Within PBE, ErSi in Cmcm is found to have a cell volume V (8 atoms) of 167.9 Å³.
Within PET-MAD-S 1.6 (machine-learned potential), CaLiSeF in P4/nmm is found to have a cell volume V of 137.1 Å³ and a number of atoms in the cell of 8.
Within r²SCAN, Sr5Ca4 intermetallic in I4/mmm is found to have a cell volume V of 906.1 Å³ and a number of formula units Z of 2.
Within GFN1-xTB (tight binding), NbSi3C4 in P3m1 is found to have a cell volume V (Z = 1) of 95.21 Å³.
Within r²SCAN, the lithium yttrium iron sulfide Li2Y2FeS5 in P-1 is found to have a cell volume V (Z = 4) of 851.6 Å³.
YScIn2N4 in C2/m was studied in LDA, where its cell volume V (Z = 2) equals 198.0 Å³.
Within r²SCAN, Ni3IrPt4 in I4/mmm is found to have a cell volume V (Z = 2) of 216.5 Å³.
Within r²SCAN, Pd7Au5 intermetallic in C2/m is found to have a cell volume V (Z = 2) of 384.5 Å³.
B2 KBr was studied in PBE, where its cell volume V equals 65.81 Å³ and its number of atoms in the cell equals 2.
LaYRhNi intermetallic in Amm2 was studied in r²SCAN, where its cell volume V (8 atoms) equals 174.7 Å³.
Within r2SCAN+rVV10, CaLaGa3OS6 in P2_1 is found to have a cell volume V of 519.8 Å³, a number of formula units Z of 2 and a volume per atom of 21.66 Å³.
Within SevenNet-l3i5 (machine-learned potential), the calcium lead ruthenium oxide CaPbRu2O6 in I-42m is found to have a cell volume V (Z = 2) of 246.0 Å³.
Cu4Hg2Si2Te5S3 in P1 was studied in PET-MAD-S 1.6+D3(BJ) (machine-learned potential), where its cell volume V (16 atoms) equals 388.4 Å³.
zinc blende SnGe was studied in PET-OMAD-S (machine-learned potential), where its cell volume V equals 228.1 Å³, its number of formula units Z equals 4 and its volume per atom equals 28.51 Å³.
La2O2(SO4) in I-42m was studied in r2SCAN+D4, where its cell volume V (18 atoms) equals 265.5 Å³.
Within HSEsol, HfZr2MoN4 in P-6m2 is found to have a cell volume V (Z = 1) of 88.19 Å³ and a volume per atom of 11.02 Å³.
Within SevenNet-0 (machine-learned potential), Be2Zn3CdTe6 in P1 is found to have a cell volume V of 336.7 Å³ and a number of formula units Z of 1.
Ti7Ni intermetallic in Im-3m was studied in HSE06, where its cell volume V (Z = 2) equals 256.5 Å³.
Within HSE06, In4NP3 in P3m1 is found to have a cell volume V of 183.8 Å³, a number of atoms in the cell of 8 and a volume per atom of 22.98 Å³.
the palladium platinum antimonide Pd2Pt3Sb2 in C2/m was studied in r²SCAN, where its cell volume V equals 250.7 Å³, its number of formula units Z equals 2 and its volume per atom equals 17.91 Å³.
Within GFN1-xTB (tight binding), ordered InSb0.25P0.75 in Cm is found to have a cell volume V of 451.0 Å³, a number of atoms in the cell of 16 and a volume per atom of 28.19 Å³.
Within r2SCAN+rVV10, BiSbPo2Te in P21/m is found to have a cell volume V (10 atoms) of 351.7 Å³.
HfSiO4 in P-4m2 was studied in PBE, where its cell volume V equals 62.89 Å³, its number of atoms in the cell equals 6 and its volume per atom equals 10.48 Å³.
Within PBEsol+D3(BJ), the cadmium zinc telluride Cd4ZnTe5 in R3m is found to have a cell volume V (hexagonal axes) of 952.3 Å³, a number of formula units Z of 3 and a volume per atom of 31.74 Å³.
the indium aluminum phosphide InAl2P3 in I-4m2 was studied in GFN1-xTB (tight binding), where its cell volume V equals 277.0 Å³, its number of formula units Z equals 2 and its volume per atom equals 23.08 Å³.
Within CHGNet 0.3.0+D3(BJ) (machine-learned potential), C8H5ClN4 in P-1 (remark: doubtful: it relaxed to a cell whose proportions differ from the given one's by over 8%) is found to have a cell volume V of 398.3 Å³ and a number of atoms in the cell of 36.
Tl2SnTe3 in Pnma was studied in r²SCAN, where its cell volume V (48 atoms) equals 1701 Å³.
Within SevenNet-l3i5 (machine-learned potential), Hf2N2O in I4/mmm is found to have a cell volume V (10 atoms) of 174.5 Å³.
the potassium iron oxide K4FeO3 in C2/m was studied in PBE+U, where its cell volume V (32 atoms) equals 719.7 Å³.
Within PET-OMAD-S (machine-learned potential), TaSi5Ge6 in C2 is found to have a cell volume V (24 atoms) of 528.4 Å³.
Within HSE06, CoAlCu intermetallic in I4mm is found to have a cell volume V of 69.91 Å³ and a number of formula units Z of 2.
the praseodymium bromide PrBr3 in Cmcm was studied in rev-vdW-DF2, where its cell volume V equals 475.6 Å³ and its number of atoms in the cell equals 16.